Q: What does r2SCAN give for LaPdSn₃ [I4mm]?
A: The unit cell volume (Z = 2) is 257.3 Å³ and the volume per atom is 25.73 Å³.

Task: estimate the r2SCAN result for BeCu₄S₅ [R3m].
Answer: volume of the conventional unit cell (hexagonal axes) 500.0 Å³ and number of formula units Z 3

Q: What does r2SCAN+rVV10 give for In2VTe4 [P-3m1]?
A: The unit-cell volume is 230.7 Å³ and the number of atoms in the cell is 7.

Task: estimate the PBE result for HfNb₃Si₈ [C222].
Answer: cell volume (Z = 2) 361.9 Å³

Q: What does OFR2 give for LiY₂AuO₂Te₂ [P4̄m2]?
A: The volume of the conventional unit cell (8 atoms) is 153.8 Å³.

Task: estimate the PET-OMat-S (machine-learned potential) result for TaNbRh4Al6 [I4/mmm].
Answer: unit cell volume (24 atoms) 351.1 Å³

Q: What does LDA give for Mg₂SnGeN₄ [Pmn2₁]?
A: The cell volume V (16 atoms) is 199.0 Å³.

Task: estimate the PBEsol result for Sc₆FeAg₂ [Amm2].
Answer: cell volume V 361.9 Å³ and number of formula units Z 2